First-principles data

Calculations on YMgIr intermetallic in P-62m with r²SCAN yield an energy given off on taking up solid Mg of 0.01 eV per Mg atom and a mass that the first step takes up as Mg of 70.6 %.